DFT results

At the DFT-r2SCAN level, LaSbSiO6 (space group P312) shows an orientationally averaged coefficient of linear thermal expansion αL at 300 K from fully quasiharmonic r²SCAN calculations of 3.8 ppm/K, a fraction of the positive contribution to thermal expansion canceled by modes with negative Grüneisen parameters at 300 K (r2SCAN) of 12 % and a κ_lat/α_linear (r2SCAN, 300 K) of 2.32 MW/m.

At the DFT-r2SCAN level, spinel MgRh2O4 (space group Fd-3m) shows an orientationally averaged coefficient of linear thermal expansion αL at 300 K from fully quasiharmonic r²SCAN calculations of 4.6 ppm/K, a fraction of the positive contribution to thermal expansion canceled by modes with negative Grüneisen parameters at 300 K (r2SCAN) of 7 % and a κ_lat/α_linear (r2SCAN, 300 K) of 12.30 MW/m.

According to DFT-r2SCAN, PtTiO4 (space group I41md) has an orientationally averaged coefficient of linear thermal expansion αL at 300 K from fully quasiharmonic r²SCAN calculations of 3.9 ppm/K, a fraction of the positive contribution to thermal expansion canceled by modes with negative Grüneisen parameters at 300 K (r2SCAN) of 1 % and a κ_lat/α_linear (r2SCAN, 300 K) of 3.84 MW/m.